First-principles data

crystal & space group & functional & result \\
\hline
Cu$_{2}$S (copper sulfide) & P$\bar{3}$m1, #164 & HSE06+D3 & unit cell volume 40.89 Å³; number of formula units Z 1 \\
BaSn$_{3}$O$_{7}$ (barium tin oxide) & P$\bar{6}$2c, #190 & HSE06 & unit cell volume 314.2 Å³; number of formula units Z 2 \\
BeGeAs$_{2}$ & R3m, #160 & PET-MAD-S 1.6 (machine-learned potential) & unit cell volume (hexagonal axes) 239.7 Å³; number of formula units Z 3 \\
Pb8Se5STe2 & F222 & PBEsol & unit cell volume (64 atoms) 1878 Å³ \\
intermetallic Li$_{5}$Sn$_{2}$ & R$\bar{3}$m, #166 & r2SCAN & unit cell volume (hexagonal axes, Z = 3) 378.8 Å³ \\
HfCoBC & P4/nmm & r2SCAN & unit cell volume (8 atoms) 82.48 Å³ \\
Li$_{2}$Y$_{3}$CuGe$_{3}$ (lithium yttrium copper germanide) & P$\bar{6}$m2, #187 & r2SCAN & unit cell volume 177.0 Å³; number of formula units Z 1; volume per atom 19.67 Å³ \\
WC-type CrC & P$\bar{6}$m2, #187 & r2SCAN & unit cell volume (2 atoms) 16.36 Å³ \\
CaAlGaB$_{2}$O$_{7}$ & R3c, #161 & r2SCAN & unit cell volume (hexagonal axes, 72 atoms) 967.8 Å³; volume per atom 13.44 Å³ \\
σ-Ta2Al & P42/mnm & PBE & unit cell volume (Z = 10) 515.4 Å³; volume per atom 17.18 Å³ \\
ordered HfGa$_{0.75}$Al$_{0.25}$ & Pmm2, #25 & MS-B86bl & unit cell volume (8 atoms) 149.1 Å³ \\
Rb$_{2}$CaZnF$_{6}$ (rubidium calcium zinc fluoride) & Fm$\bar{3}$m, #225 & r2SCAN & unit cell volume (40 atoms) 622.7 Å³ \\